Simulation summary

Within r²SCAN with HSE06 band edges, the point defect V_{Se} in LaCuSe₂ (P2₁/c) (crystallographic site 4e, x/a = 0.41, y/b = 0.11, z/c = 0.72) (remark: further charges may be stable) is found to have a transition level above valence band (+2/0) of 0.93 eV and a transition level below conduction band (+2/0) of 0.80 eV.

Within r²SCAN+rVV10, MgAl₂Te₄(101) (I4̄) is found to have a surface energy of 0.6 J/m².

rhombohedral CaSnF₆ (011̄2) covered by hexagonal Nb₂AlC (0001) was studied in r²SCAN+rVV10 with HSE06 band edges (remark: this method failed a lab check: a barrier's change between two metals on one substrate), where its electron barrier equals 0.483 eV and its hole barrier equals 7.49 eV.

Within HSE, Zr on Hf's site next to a vacancy of Hf in HfO2 (Pca21) (remark: the host may rearrange around Zr_Hf–v_Hf(-1); Zr_Hf–v_Hf can rearrange into a lower defect) is found to have a net spin moment (charge -1) of 1 μB.